At the vdW-DF-cx level, MnF3 (space group Pm-3m) (spins alternating (110) planes) (remark: doubtful: it includes the strain energy of another functional's geometry) shows a total energy relative to the ferromagnetically initialized calculation of 214.1 meV per Mn atom.